Computed values

[r²SCAN+rVV10] PuBrF6 in C2/m, #12: n(F 2p) per atom summed over filled states = 5.3, occupied F 2p band center relative to the valence band maximum = -3.78 eV
[r2SCAN meta-GGA] Pd8Ga2Se in C2/m, #12: n(Se 4p) per atom summed over filled states = 4.2, band center ε_4p − EF of occupied Se states = -5.64 eV
[r2SCAN meta-GGA] Mg3O(CO3)2 in I-42m: n(C 2p) per atom summed over filled states = 1.4, occupied C 2p band center relative to the valence band maximum = -6.74 eV, n(O 2p) per atom summed over filled states = 5.0, occupied O 2p band center relative to the valence band maximum = -3.59 eV
[r2SCAN meta-GGA] VW4Ir5 in P4/mmm, #123: n(V 3d) per atom summed over filled states = 3.8, band center ε_3d − EF of occupied V states = -2.09 eV, n(W 5d) per atom summed over filled states = 4.9, band center ε_5d − EF of occupied W states = -3.33 eV, n(Ir 5d) per atom summed over filled states = 7.9, band center ε_5d − EF of occupied Ir states = -3.70 eV